First-principles data

## AgGaO2 (R3m)
r2SCAN results
upper limit of the energy barrier to polarisation reversal: 81.2 meV/atom
potential-well depth of the polar phase (upper limit): -81.2 meV/atom
excess energy of the non-polar reference phase over the polar crystal: -81.2 meV/atom

## Gd2Mo3O12 (Pba2)
r2SCAN results
upper limit of the energy barrier to polarisation reversal: 62.8 meV/atom
potential-well depth of the polar phase (upper limit): 41.3 meV/atom
excess energy of the non-polar reference phase over the polar crystal: 41.3 meV/atom